DFT results

Calculations on GaAsHBr (P3m1, trigonal) with HSE06+D3 yield a magnetic moment per formula unit of 0.00 μB.
Calculations on MgZnBe₄N₄ (P2/m, monoclinic) with r2SCANh yield a magnetic moment per formula unit of 0.00 μB.
Calculations on KNaPdO₂ (Imm2, orthorhombic) with r2SCAN+rVV10 yield a magnetic moment per formula unit of 0.00 μB.
With PBE, we obtain for LaOsIrB₂ (Fdd2, orthorhombic) a magnetic moment per formula unit of 0.00 μB.
With r2SCAN+U, we obtain for Fe₂V₂O₅F₃ (Pm, monoclinic) a magnetic moment per formula unit of 0.00 μB.
With r2SCAN, we obtain for Pb₃HgBr₆ (P2₁/m, monoclinic) a magnetic moment per formula unit of 0.00 μB.
Calculations on Ba₂OsBiO₆ (R3̄, rhombohedral) with LAK (remark: doubtful: the run may have ended in a false, metastable or unconverged electronic or spin state) yield a magnetic moment per formula unit of 0.00 μB.
Calculations on SrGeSe2 (Pmc21) with r2SCAN+rVV10 yield a magnetic moment per formula unit of 0.00 μB.
With r2SCAN, we obtain for NaCa₃CoO₆ (C2, monoclinic) (remark: the magnetic order is undecided) a magnetic moment per formula unit of 2.00 μB.
With r2SCAN+U, we obtain for CrTaMo2O10 (P4/n) a magnetic moment per formula unit of 0.00 μB.
With r2SCAN, we obtain for Gd₄Th₃O₁₂ (P1̄, triclinic) a magnetic moment per formula unit of 0.00 μB.
With LDA, we obtain for Ca2TiMnO6 (P4/mmm) (remark: not the ground state) a magnetic moment per formula unit of 3.00 μB.
With SCAN, we obtain for MnTi₂O₄ (Fd3̄m, cubic) (remark: another spin order may be lower) a magnetic moment per formula unit of 3.01 μB.
With PBEsol, we obtain for Ge₂Nb₉S₆ (P6̄2m, hexagonal) a magnetic moment per formula unit of 0.00 μB.
Calculations on TlGa2(BO3)3 (Cc) with r2SCAN+rVV10 yield a magnetic moment per formula unit of 0.00 μB.
Calculations on Zr₃Co₂Al (Fd3̄m, cubic) with PBE yield a magnetic moment per formula unit of 0.00 μB.
With r2SCAN, we obtain for Ti₃VC₄ (R3̄m, rhombohedral) a magnetic moment per formula unit of 0.00 μB.
Calculations on Nb₂Re₂STe₇ (P3m1, trigonal) with rVV10 (remark: doubtful; another spin order may be lower) yield a magnetic moment per formula unit of 1.02 μB.
Calculations on filled skutterudite BaOs₄Sb₁₂ with r2SCAN yield a magnetic moment per formula unit of 0.00 μB.
Calculations on NeRh4P12 (Im-3) with r2SCAN yield a magnetic moment per formula unit of 0.00 μB.
Calculations on Lu₂WO₅ (C2/m, monoclinic) with r2SCAN yield a magnetic moment per formula unit of 0.00 μB.
With PBEsol+SOC, we obtain for FeRuPt4 (Cmmm) (remark: another spin order may be lower) a magnetic moment per formula unit of 3.67 μB.
Calculations on MoN2 (R3m) with r2SCAN yield a magnetic moment per formula unit of 0.00 μB.
Calculations on Sr₂CoIrO₆ (C2/m, monoclinic) with r2SCAN+U yield a magnetic moment per formula unit of 0.00 μB.
Calculations on TaCo₅Cu₂ (I4/mmm, tetragonal) with r2SCAN (remark: another spin order may be lower) yield a magnetic moment per formula unit of 6.21 μB.
Calculations on Ba3BN3 (Pmma) with r2SCAN yield a magnetic moment per formula unit of 0.00 μB.
With PBEsol, we obtain for CuSnF6 (P-1) (remark: other calculations of this phase find no net moment) a magnetic moment per formula unit of 1.00 μB.
Calculations on PbNi(SeO₃)₂ (Cmc2₁, orthorhombic) with r2SCAN+U yield a magnetic moment per formula unit of 0.00 μB.
Calculations on WMoSe₄ (P6̄m2, hexagonal) with rev-vdW-DF2 yield a magnetic moment per formula unit of 0.00 μB.
Calculations on Li₅C₃S₂ (P3̄m1, trigonal) with PBE yield a magnetic moment per formula unit of 0.00 μB.
With r2SCAN, we obtain for Ca₂TiPd₃As₄ (P4̄m2, tetragonal) a magnetic moment per formula unit of 0.21 μB.
With rVV10, we obtain for C₁₆H₂₄Cl₄CuN₂ (C2, monoclinic) a magnetic moment per formula unit of 1.00 μB.